Simulation summary

When L11 CuNi is calculated with EAM (force field), the cell volume V (hexagonal axes) is 68.44 Å³ and the number of atoms in the cell is 6.

We ran MACE-MPA-0 (machine-learned potential) on L12 FePd$_{3}$ and found that its cell volume V is 59.22 Å³, its number of formula units Z is 1 and its volume per atom is 14.80 Å³.

When MgCuZn [#115] is calculated with DFT (r2SCAN), the cell volume V (12 atoms) is 178.8 Å³ and the volume per atom is 14.90 Å³.

When Zn2SSe [P3m1] is calculated with DFT (LDA), the volume of the conventional unit cell (4 atoms) is 82.27 Å³.

We ran hybrid DFT (HSE06) on chalcopyrite cadmium germanium phosphide and found that its volume of the conventional unit cell (Z = 4) is 359.5 Å³.

We ran optB88-vdW on SrCd2Sb2 [P-3m1] and found that its cell volume is 154.5 Å³, its number of atoms in the cell is 5 and its volume per atom is 30.90 Å³.

When Ga$_{3}$SbN$_{3}$As [#156] is calculated with r2SCAN+SOC, the cell volume (Z = 1) is 118.4 Å³.

We ran HSE06+D3 on SrPtBr6 [R-3m] and found that its unit cell volume (hexagonal axes, 24 atoms) is 829.8 Å³.

We ran HSE12s on EuPtAl$_{2}$ [#63] and found that its volume of the unit cell is 350.0 Å³ and its number of atoms in the cell is 16.

We ran DFT (r2SCAN) on Cu$_{3}$ZnMn$_{2}$Ge$_{2}$Se$_{8}$ [#81] and found that its conventional cell volume (16 atoms) is 366.1 Å³.

We ran DFT (LDA) on Rb2SnBr2Cl4 [I4/mmm] and found that its unit cell volume (18 atoms) is 493.3 Å³.

When Sr2Al2O5 [C2/m] is calculated with rigid-ion Morse (force field), the unit cell volume (18 atoms) is 228.1 Å³.